First-principles data

Ag₆Au₅Zn (Immm) was studied in r²SCAN, where its DOS at EF equals 0.26 per eV per atom.

Within r²SCAN, YAlGe₂ (I4/mmm) is found to have a DOS at EF of 0.24 per eV per atom.